According to r²SCAN+U, triclinic BaSr3Co4O12 [P1, no. 1] has a vibrational contribution to the free energy at 50 K of 64 meV/atom, a vibrational contribution to the free energy at 100 K of 62 meV/atom, a vibrational contribution to the free energy at 200 K of 52 meV/atom, a vibrational contribution to the free energy at 298 K of 34 meV/atom, a vibrational contribution to the free energy at 600 K of -56 meV/atom and a vibrational contribution to the free energy at 1000 K of -232 meV/atom.